## As1 Lu1 Ni1 (P6₃/mmc)
vdW-DF-cx results
cell volume V (Z = 2): 102.1 Å³
volume per atom: 17.01 Å³